Computed values

## ScTeSe4 (C2/m)
r2SCAN+rVV10 results
unit cell volume: 310.0 Å³
number of atoms in the cell: 12